Calculated properties

La6As2P3Te (C2/m) was studied in r2SCAN+rVV10, where its ε1 at 633 nm equals 9.1 and its imaginary part of the dielectric function at 633 nm equals 7.4.
Within r2SCAN meta-GGA, tetragonal Mn2FeIr (#119) is found to have a C11 of 219 GPa, a C12 of 107 GPa, a C13 of 137 GPa, a C33 of 221 GPa, a C44 of 124 GPa and a C66 of 126 GPa.